Sc$_3$SnC (space group Pm$\bar{3}$m) | r²SCAN | mean CLTE (1000 K) 9.9 ppm/K | mean CLTE (1300 K) 10.0 ppm/K
In$_3$AsSe$_3$ (space group R3m) | r2SCAN+rVV10 | E$_{form}$ -0.58 eV atom⁻¹
Sr$_2$NiAgSn$_4$ (space group Amm2) | r²SCAN | C11 101 GPa | C12 30.6 GPa | C13 50.0 GPa | C22 73.7 GPa | C23 39.3 GPa | C33 102 GPa
In$_3$GaP$_4$ (space group I$\bar{4}$2m), temperature: 300 | Boltzmann equation in r2SCAN | average lattice thermal conductivity at 300 K (r2SCAN) 42.18 W/mK | lowest directional κ$_L$ at 300 K (r2SCAN, phonon BTE) 40.55 W/mK | ratio of maximum to minimum directional lattice thermal conductivity at 300 K from the Boltzmann transport equation with the r2SCAN functional 1.06 | mean fractional phonon linewidth ⟨Γ/ω⟩ at T = 300 K from r²SCAN 0.3 % | ratio of coherence conductivity κ$_c$ to total lattice thermal conductivity κ$_L$ at 300 K (BTE with the r2SCAN functional) 0.12 %
TiMnCoGa (space group F-43m), -1.6% biaxial strain in the (001) plane | r²SCAN (remark: doubtful) | density of electronic states g(E) within roughly 0.2 eV on either side of the Fermi level 0.856 states/eV per atom | average Fermi velocity 2.188 10⁵ m/s | near-E$_F$ spin polarization -35.66 % | maximum spin magnetic moment on a single atom 3.436 μ_B | energy relative to the unstrained structure 1.912 meV per atom | average in-plane normal stress (+ tensile, − compressive) -1.154 GPa
Ba$_2$CuN$_2$ (space group I4/mmm) | r²SCAN | Ba 5p orbital occupancy per atom 5.9 | band center ε_5p − E$_F$ of occupied Ba states -12.68 eV | Cu 3d orbital occupancy per atom 9.4 | band center ε_3d − E$_F$ of occupied Cu states -3.25 eV | N 2p orbital occupancy per atom 4.5 | band center ε_2p − E$_F$ of occupied N states -1.94 eV
GaAlN$_2$ (space group Pmc2$_1$), missing N atom (v$_{N}$), Wyckoff position 2b at (0.5, 0.34, 0.87), most favourable chemical potential limit for the defect | r2SCAN with HSE06 band edges (remark: further charges may be stable) | energy of formation for net charge +3 with the electron chemical potential at the VBM -1.19 eV | energy of formation for net charge +2 with the electron chemical potential at the VBM -0.55 eV | energy of formation for net charge +1 with the electron chemical potential at the VBM 0.14 eV | energy of formation for net charge 0 with the electron chemical potential at the VBM 3.84 eV | energy of formation for net charge -1 with the electron chemical potential at the VBM 8.03 eV | energy of formation for net charge -2 with the electron chemical potential at the VBM 12.87 eV
YBiS (space group P4/nmm) | r2SCAN+rVV10 | λ$_{dip}$ (reflectance) 390 nm | dip reflectance 21 %